With r²SCAN+U with independent particles and r²SCAN+U's gap, at long wavelengths, we obtain for cubic NiMg3O4 (Pm-3m, no. 221) a static birefringence Δn (IPA) of 0.000 and a zero-frequency IPA refractive index n(0) of 1.89.